According to r2SCAN + SOC, hole transport in Mg4P6ON12 (space group I-43m, No. 217) has a Seebeck coefficient at room temperature and a carrier concentration of 1e+18 cm⁻³ of 787 μV K⁻¹, a Seebeck coefficient at room temperature and a carrier concentration of 1e+19 cm⁻³ of 589 μV K⁻¹, a Seebeck coefficient at room temperature and a carrier concentration of 1e+20 cm⁻³ of 391 μV K⁻¹ and a Seebeck coefficient at room temperature and a carrier concentration of 1e+21 cm⁻³ of 196 μV K⁻¹. At the r2SCAN+rVV10 with HSE06 band edges level, a sodium-on-potassium antisite defect (NaK) in GaNa3K6Sb4 (space group P63/mmc, No. 194) (remark: further charges may be stable) shows a trap level E_t − E_v (+1/0) of 0.14 eV and a trap depth E_c − E_t (+1/0) of 1.24 eV. According to r2SCAN+rVV10 with HSE06 band edges, Al on Te's site in PtTeSe4 (space group C2/m) (in the growth that favours it most) (remark: Its formation energy is below zero at every Fermi level, so either the crystal takes up this defect in bulk, or a competing phase that would limit it isn't listed) has a midgap formation energy of -0.41 eV. According to r2SCAN, SrAuSn (space group Pnma) has a Fermi-level density of states g(E_F) in the presence of SOC of 0.28 per eV per atom. According to PBEsol, Cd2HgSSe2 (space group P3m1, No. 156) has a cell volume per atom of 21.6 Å3/atom. At the r2SCAN level, Zn4KSbO7 (space group P63mc, No. 186) shows a second-order elastic constant C11 of 221 GPa, a second-order elastic constant C12 of 118 GPa, a second-order elastic constant C13 of 106 GPa, a second-order elastic constant C33 of 235 GPa and a second-order elastic constant C44 of 46.0 GPa. At the r2SCAN with HSE06 band edges level, an oxygen vacancy defect (VO) in Mo2O11P2 (space group Pnma, No. 62) (4c site (0.05, 0.25, 0.08), most favorable growth conditions for this defect) (remark: further charges may be stable) shows a formation energy in the +2 charge state with the Fermi level at the valence band maximum of -3.59 eV, a formation energy in the +1 charge state with the Fermi level at the valence band maximum of -1.66 eV and a formation energy in the 0 charge state with the Fermi level at the valence band maximum of 1.65 eV. At the r2SCAN level, FeCdRbCsH6 (space group P3m1, No. 156) (remark: doubtful) shows an orientationally averaged effective hole mass (harmonic average) of 7.719 mₑ. According to r2SCAN + SOC, YCu2InO4 (space group P-3m1) (remark: The undoped crystal's own electrons and holes change the coefficient by 10 μV/K or more up to 10¹⁸ per cm³ at 600 K and up to 10¹⁹ at 900 K, and the second set's often at heavier doping and lower temperature too. Those values, of which some even have their sign reversed, hang on the gap, and on giving electrons and holes the same relaxation time. r2SCAN usually makes a gap too narrow. HSE06 gives these bands a gap of 1.89 eV) has an intrinsic σ/τ at 600 K of 0.0028 ×10¹⁸ per Ω m s and an intrinsic σ/τ at 900 K of 0.084 ×10¹⁸ per Ω m s. At the r2SCAN level, Ti2Hg4Te3S (space group P-3m1, No. 164) shows a cell volume per atom of 26.6 Å3/atom. According to r2SCAN, Na3La9O27B8 (space group P-62m, No. 189) has an average volume of sodium atoms by Bader partitioning of 8.7 Å3, an average volume of lanthanum atoms by Bader partitioning of 17.9 Å3, an average volume of boron atoms by Bader partitioning of 1.6 Å3 and an average volume of oxygen atoms by Bader partitioning of 14.7 Å3. According to r2SCAN+rVV10, Mo2C(101) (Pbcn)/NaLuS2(0001) (R-3m) (remark: this method failed a lab check: work of separation) has a work of separation per unit area of 1.11 J m⁻². At the r2SCAN level, Al4Ga7AgTi4 (112) (space group Pmmm, No. 47) shows a work function of 4.27 eV. According to PBEsol, neutral oxygen at an interstitial site (O_i) in Sn4InAg15 (space group P4/mmm, No. 123) (40 atoms/cell) has a mean density of states in a window of roughly ±0.4 eV centred on E_F of 0.315 states/eV per atom. According to r2SCAN, InZnY2 (110) (space group Fm-3m, No. 225) (slab thickness = 12.8 Å) has a specific surface energy of 1.09 J m⁻². According to r2SCAN+rVV10, SnSr5Se6 (space group C2/m, No. 12) has a hole mass 2° off [101] of 1.7 mₑ, a hole mass 2° off [10−1] of 3.3 mₑ and a hole mass along the b-axis of 4.9 mₑ. According to PBEsol, GaMnInCl6 (space group P312, No. 149) (in the ferromagnetic phase) has a lattice parameter along the a axis of 6.333 Å, a lattice parameter c of 6.858 Å, a calculated density of 3.152 g/cc and an average nearest-neighbor distance ⟨d_NN⟩ of 2.476 Å. At the PBEsol level, GaCdSbS (space group R3m, No. 160) (remark: doubtful: the gap is so narrow that the bands may be crossed or inverted) shows a computed minimum direct band gap of 0.064 eV. At the r2SCAN level, Cr2LaSi2C (space group P4/mmm, No. 123) shows a principal component of the electric field gradient at the lanthanum site of -7.32 ×10²¹ V/m², an asymmetry parameter of the electric field gradient at La of 0.00, an absolute value of the nuclear quadrupole coupling constant of lanthanum of 36.4 MHz, a La NQR frequency ν_NQR (highest line) of 7.81 MHz, a principal component of the electric field gradient at the chromium site of -4.27 ×10²¹ V/m² and an asymmetry parameter of the electric field gradient at Cr of 0.08. At the r2SCAN+U level, SnMnMgF6 (space group P312, No. 149) shows a Θ_CW of -0.62 K. According to r2SCAN, Zn2CuHf (space group Cmcm, No. 63) has an absolute value of the nuclear quadrupole coupling constant of copper of 18.1 MHz and a Cu NQR frequency ν_NQR (highest line) of 9.30 MHz. At the r2SCAN+rVV10 level, TeSe4 (space group Cc) shows an energy above hull (E_hull) of 117 meV/atom, a cohesion energy of 2.55 eV/atom, a calculated density of 4.58 g/cc and a formation energy per atom including spin-orbit coupling of 0.111 eV/atom. At the r2SCAN with HSE06's shift level, amorphous Ge21As9Se70 (remark: a learned potential made the glass; this method failed a lab check: Tauc gap, between like materials) shows a computed Tauc gap of 1.804 eV. According to r2SCAN + SOC, holes in HgP2 (space group Pna21) has a Seebeck coefficient at room temperature and a carrier concentration of 1e+18 cm⁻³ of 523 μV K⁻¹, a Seebeck coefficient at room temperature and a carrier concentration of 1e+19 cm⁻³ of 328 μV K⁻¹, a Seebeck coefficient at room temperature and a carrier concentration of 1e+20 cm⁻³ of 155 μV K⁻¹ and a Seebeck coefficient at room temperature and a carrier concentration of 1e+21 cm⁻³ of 70 μV K⁻¹. According to r2SCAN, Ga2S3 (space group Imm2, No. 44) has a highest linear electro-optical (Pockels) coefficient of 4.03 pm/V, a (n³r)_max of 50.9 pm/V and a largest n³r divided by the dielectric constant along the field of 5.47 pm/V. According to r2SCAN+rVV10, ZnBi2O4 (space group C2/m, No. 12) (remark: elastically unstable) has a second-order elastic constant C11 of 98.5 GPa, a second-order elastic constant C12 of 18.6 GPa, a second-order elastic constant C13 of 39.8 GPa, a second-order elastic constant C22 of 164 GPa, a second-order elastic constant C23 of 30.9 GPa and a second-order elastic constant C33 of 61.1 GPa. At the r2SCAN+rVV10 with HSE06 band edges level, I41/amd Mg2NF(001) on I4mm Pb2ZrTiO6(110) [perovskite (100)] shows a valence band offset ΔE_v (positive if lower in the substrate) of 0.20 eV. At the r2SCAN+U and HSE06 level, CrNb3P6O24 (space group R3, No. 146) (remark: signs depend on the cell's orientation) shows an e11 of 0.00 C m⁻², an e14 of 0.07 C m⁻², an e15 of 0.11 C m⁻², an e22 of 0.09 C m⁻², an e31 of 0.08 C m⁻² and an e33 of -0.02 C m⁻². According to N12-SX, SnAg2SrS4 (space group I222, No. 23) (ε_[010] = -0.8%, uniaxial) has a computed minimum direct band gap of 1.870 eV. According to r2SCAN+U, β-NaVO5P has a mean atoms-in-molecules (AIM) charge on Na of 0.88 e, a mean atoms-in-molecules (AIM) charge on V of 2.23 e, a mean atoms-in-molecules (AIM) charge on P of 3.89 e and a mean atoms-in-molecules (AIM) charge on O of -1.40 e. According to r2SCAN + SOC, negative charge carriers (e⁻) in Ba3Ge2B6O16 (space group P-1, No. 2) has a Seebeck coefficient at room temperature and a carrier concentration of 1e+18 cm⁻³ of -437 μV K⁻¹, a Seebeck coefficient at room temperature and a carrier concentration of 1e+19 cm⁻³ of -244 μV K⁻¹, a Seebeck coefficient at room temperature and a carrier concentration of 1e+20 cm⁻³ of -87 μV K⁻¹ and a Seebeck coefficient at room temperature and a carrier concentration of 1e+21 cm⁻³ of -18 μV K⁻¹. At the PBEsol level, ordered Ta1.5Nb1.5Pt (space group Pmm2, No. 25) (remark: doubtful) shows a room-temperature resistivity of 260.7 μΩ-cm.